DFT results

Compound & Symmetry & Functional & Conventional cell volume (4 atoms) [Å³] & Volume per atom [Å³] \\
\hline
tetragonal InBN$_2$ & P$\bar{4}$m2 & PBE & 41.16 & 10.29 \\